Calculated properties

- LaZnSn in #194, (11-28) facet: r²SCAN+rVV10 work function φ 3.61 eV
- clinopyroxene zinc metasilicate in #15, 600 K: DFT (r2SCAN) median phonon group velocity (heat-carrying modes, κ_max direction) 2.5 km/s, median phonon lifetime (heat-carrying modes, κ_max direction) 0.49 ps
- ordered Sc0.25Al0.75N in #156, under biaxial strain of +0.5% in the (0001) plane: DFT (r2SCAN) perpendicular strain ε_⊥ along the (0001) normal -0.382 %
- NaLi2AcP2 in #164, -4.5% (0001) biaxial strain, out-of-plane dimension fixed: DFT-PBEsol (remark: without LO-TO splitting) ω_max(Γ) 443 cm^-1
- rhombohedral antimony telluride, temperature: 300: r²SCAN+D4 lattice thermal conductivity along the most conductive direction at room temperature (BTE, r2SCAN) 1.93 W/(m·K), κ_L (avg., isotopically pure, 300 K, r2SCAN-BTE) 1.50 W/(m·K), 4-phonon to total scattering rate ratio for heat-carrying modes (phonon BTE, r2SCAN, 300 K) 8.9 %, κ-weighted median phonon MFP (r2SCAN, BTE, 300 K) 15.9 nm, aa component of the lattice thermal conductivity tensor at room temperature (BTE with r2SCAN force constants) 1.93 W/(m·K), κ_lat,b (300 K, BTE, r2SCAN) 1.93 W/(m·K); vs measured: thermal conductivity 4 W/(m K) (in the basal plane, bulk, approximate)
- trigonal La2O3(0001) with a ZnSe(111)A overlayer: r²SCAN+rVV10 with HSE06 band edges ΔE_v (ZnSe relative to La2O3) 2.06 eV, ΔE_c (ZnSe relative to La2O3) -0.877 eV
- monolayer PdSe2 on Ag(100): r²SCAN+rVV10 unrelaxed separation energy per unit area 1.01 J/m², equilibrium interlayer distance d_eq 2.37 Å, work function Φ of the contact 4.29 eV, vacuum level shift on adding the 2D layer 0.261 eV
- Hf2Ge in #140: r²SCAN+rVV10 ρ 12.51 g/cc, energy above the convex hull of competing phases -57 meV atom⁻¹, cohesive energy 6.56 eV per atom, N(E_F) 0.36 per eV per atom